Crystal & Symmetry & System & Method & Result & observed \\
\hline
SiCO4 & C2221 & (110) surface, 4.5 Å film & DFT-r2SCAN & surface electron affinity (EA) 1.86 eV & - \\
K2TiH6 & P-62m & - & r2SCAN+rVV10 & magnetic moment 0.00 Bohr magnetons per atom & - \\
LaMnSbO & P4/nmm, No. 129 & - & DFT-r2SCAN & magnetic moment 0.00 Bohr magnetons per atom & - \\
KNaPd2S4 & P21/m & - & r2SCAN+rVV10 & crystallographic density D$_x$ 4.00 g/cm³; atomisation energy per atom 3.67 eV atom⁻¹ & - \\
KNb$_2$Cl$_{11}$ & P-1, No. 2 & - & an independent-particle absorption spectrum (r2SCAN+rVV10, shifted to HSE06's gap) & birefringence Δn at 589 nm 0.117; optical constant n at 589 nm 2.17; calculated optical absorption edge minus bandgap 0.29 eV & - \\
Sc$_2$AlN$_3$ & P-3m1, No. 164 & - & DFT-PBEsol & C$_{33}$ 485.4 GPa; C$_{44}$ 149.6 GPa; Poisson's ratio (Hill) 0.213; speed of sound (longitudinal, polycrystalline) 10.09 km/s; shear sound speed (polycrystalline) 6.096 km/s; Debye temperature Θ$_D$ from the average sound velocity 925.4 K & - \\
Cs$_2$AuBi & P-3m1, No. 164 & - & r2SCAN+rVV10 & crystallographic density D$_x$ 5.93 g/cm³; signed distance to the hull of all other phases (positive above) 152 meV atom⁻¹; atomisation energy per atom 2.35 eV atom⁻¹; N(E$_F$) 0.83 per eV per atom & - \\
HfMnNi2Be2 & Cmmm & - & DFT-r2SCAN & largest atom-resolved magnetic moment 3.03 μB; magnetization 0.50 T; magnitude of the spin polarization at the Fermi level 21 %; energy change from FM to the most stable non-FM ordering 30 meV per magnetic atom & - \\
BiAs$_2$Te$_3$I$_3$ & C2/m, No. 12 & - & G₀W₀@r2SCAN (with r2SCAN's spin-orbit coupling added) & calculated min. direct gap (G0W0, incl. SOC) 1.28 eV; calculated ΔE$_g$ (direct minus fundamental, SOC-corrected G0W0) 0.20 eV & - \\
D022 TiAl$_3$ & - & at p = 1.5 GPa & PET-OMAD-S (machine-learned potential) & G$_H$ 86.52 GPa; VRH Young's modulus 204.6 GPa; C$_{11}$ 195.6 GPa; C$_{12}$ 86.12 GPa; C$_{13}$ 47.74 GPa; C$_{33}$ 212.5 GPa & TiAl3 (tI8, I4/mmm) at ambient pressure: shear modulus = 93 GPa (polycrystal, average of single-crystal constants); TiAl3 (tetragonal, I4/mmm) at ambient pressure: C11 = 217.7 GPa (single crystal), C12 = 57.7 GPa (single crystal), C13 = 45.5 GPa (single crystal), C33 = 217.5 GPa (single crystal); TiAl3 (I4/mmm) at ambient pressure: Young's modulus = 215 GPa \\
4H-SiC & - & uniaxially strained by +2.4% along [1-100] & DFT-PBEsol & min. optical phonon freq. at Γ (imag. as negative) 185.8 cm⁻¹ & - \\
In$_2$Se$_2$S & I4$_1$/amd, No. 141 & - & r2SCAN+rVV10 & compression modulus 50 GPa & - \\